Simulation summary

- Ni3Gd2B6 [Cmmm, #65]: a learned potential, quasi-harmonic to first order, on a structure that the potential relaxed and DFT didn't orientationally averaged coefficient of linear thermal expansion α at 300 K from a machine-learned interatomic potential 8.1 ppm/K, average linear CTE (300–1000 K, MLIP) 9.6 ppm/K, thermodynamic Grüneisen parameter at 300 K computed with a machine-learned interatomic potential 1.51, α_V K_T (300 K, ML potential) 4.34 MPa/K, lattice thermal expansion coefficient (1/a)(da/dT) at 300 K with an ML potential 4.7 ppm/K, linear thermal expansion coefficient along the b axis at 300 K from a machine-learned potential 7.2 ppm/K
- Al5RuTa2 [P4/mmm, #123]: GGA-PBE (remark: doubtful: it includes the strain energy of another functional's geometry) formation enthalpy -0.21 eV per atom
- ZnEu2H4Br2 [C2, #5]: PBEsol with Hubbard-I f levels DFT+Hubbard-I bandgap, when zero or bounded by a 4f state 2.5 eV
- L12 hafnium trialuminide [Pm-3m, #221]: PBEsol, at 300 K with vibrations finite-temperature volume V at 300 K (DFT-PBEsol, vibrations included) 16.87 A^3/atom
- Cr2K2S5 [Fdd2, #43]: GGA-PBE average volume per atom 28.4 A^3/atom
- Li2Cu2WS4 [I-42m]: r²SCAN (remark: doubtful: it includes the strain energy of another functional's geometry) formation enthalpy -0.55 eV per atom
- Cu4SbAs [P4mm, #99], Ge replacing As (GeAs), +2.25% (001) epitaxial strain, dopant fraction 1/4: GGA-PBE substitution energy E_sub 0.12 eV
- C6H4O4N4 [P-1, #2]: r²SCAN electronic contribution to the dielectric constant from r2SCAN 3.19
- Al2VO8P [C2, #5]: at 0 K, r2SCAN maximum r_ij^S 1.58 pm/V, clamped n³r along the optimal direction 5.9 pm/V, maximum ratio of clamped n³r to the dielectric constant in the field direction 1.38 pm/V
- C15 Laves phase BaPd2 [Fd-3m]: LDA (VWN) theoretical bandgap energy 0.00 eV
- In3BeZr5 [P63/mcm, #193]: r2SCAN, from the Fermi surface average plasma frequency ω_p 2.57 eV
- SnGe2SiO8 [Imm2, #44], at a pressure of 8 GPa: r²SCAN average volume per atom 9.4 A^3/atom
- rock salt lead telluride, +1.5% isotropic strain within the (001) plane: GGA-PBE strain energy E_s 5.046 meV per atom, mean in-plane normal stress in the tension-positive convention 1.504 GPa
- nickel trichloride [P-1, #2]: r2SCAN+rVV10 site magnetic moment (max.) 0.88 μB, magnetisation μ_0M 0.00 T, energy of the lowest non-ferromagnetic order relative to the ferromagnetic state -2 meV per magnetic atom
- Ba3KGe4 [P2/m, #10]: r²SCAN magnetic moment 0.00 μB/atom
- PtHg [P4/mmm]: PBEsol with the coupling to phonons Sommerfeld constant γ 1.49 mJ/(mol K²)
- B1 scandium antimonide: r²SCAN λ_e-ph 0.095, electronic mean free path ℓ at 300 K 30.88 nm
- Ca2P2Se6 [P21/c, #14]: PBEsol, at the ground state's structure estimated E_C − E_5d(Ce³⁺) 0.58 eV
- InAg5Li2 [I4/mmm, #139]: r²SCAN average volume per atom 17.1 A^3/atom
- Pb2Si3O8 [I-43m, #217]: r²SCAN mass density 5.61 g/cm^3, decomposition energy ΔE_d (compound minus competing phases) 186 meV per atom, E_coh 5.59 eV per atom
- molybdenum oxytetrachloride [I4, #79]: HSE theoretical smallest direct gap 2.32 eV
- A15 HgTi3 [Pm-3n, #223]: PET-OMAD-S (machine-learned potential) (remark: without LO-TO splitting) highest Γ-point phonon frequency 294 cm⁻¹
- BaOsPF [P4/nmm]: r²SCAN magnetic moment 0.00 μB/atom
- HfTaCu2 [P-6m2], on the lattice of TiTaCu2: WC theoretical bandgap energy 0.00 eV